Calculated properties

When TaNiB [Cmcm] is calculated with r²SCAN+rVV10, the total spin moment is 0.00 μB per formula unit.